Simulation summary

r2SCAN+U run on O12 Pu3 Tl5 in P6̄2m finished: total spin moment per formula unit = 5.0 μB
DFT (PBEsol) run on Nb1 O4 Ti1 in Imm2 finished: net moment = 0.00 μB/formula unit
revPBE run on Fe2 Mo3 O8 in P6₃mc (remark: in its own antiferromagnetic order) finished: total magnetic moment = 0.00 μB/formula unit
r2SCAN meta-GGA run on thiospinel MnSc₂S₄ finished: net magnetic moment = 0.00 μB/formula unit
r2SCAN meta-GGA run on Nb3 O9 Y1 in Pmc2₁ finished: net moment = 0.00 μB per formula unit
r2SCAN+U+rVV10 run on PbInCrCl6 in P312 finished: total spin moment per formula unit = 0.00 μB
r2SCAN meta-GGA run on Ca4 Na6 O26 S6 in P1 finished: total magnetic moment = 0.00 μB/formula unit
r2SCAN+rVV10 run on ReOCl3 in C2/m (remark: the magnetic order is undecided) finished: total spin moment = 0.2 μB/formula unit
r2SCAN meta-GGA run on Bi1 Li1 Se2 in R3̄m finished: total magnetic moment = 0.00 μB/formula unit
HSEsol run on Sn2 Te5 in C2/m finished: total spin moment = 0.00 μB per formula unit
r2SCAN meta-GGA run on B6 Re1 W1 in R3m finished: magnetic moment = 0.00 μB/formula unit
HSE06 hybrid DFT run on Ge2 Ni2 U1 in I4/mmm (remark: not the ground state) finished: net moment per formula unit = 2.07 μB
r2SCAN meta-GGA run on Lu1 Na1 O2 in R3̄m finished: total spin moment = 0.00 μB/formula unit
r2SCAN meta-GGA run on Cr2 K2 Mn1 S6 in C2/m finished: magnetic moment = 9.00 μB/formula unit
HISS run on Co2 Pt6 Rh1 Sc3 in C2/m (remark: another spin order may be lower) finished: magnetic moment = 5.33 μB/formula unit
r2SCAN meta-GGA run on C1 Ge2 Mn2 Zr2 in I4/mmm (remark: other calculations of this phase find no net moment) finished: magnetic moment per formula unit = 6.51 μB